Simulation summary

monoclinic IrAsS₄ in C2/m, #12; r²SCAN+rVV10; nearest-neighbour bond length d(As–S) 2.35 angstrom; nearest-neighbour bond length d(Ir–S) 2.35 angstrom
Sr2PdGa in R3m; r²SCAN+rVV10; nearest-neighbour bond length d(Pd–Ga) 2.55 angstrom; nearest-neighbour bond length d(Sr–Pd) 3.25 angstrom; nearest-neighbour bond length d(Sr–Ga) 3.26 angstrom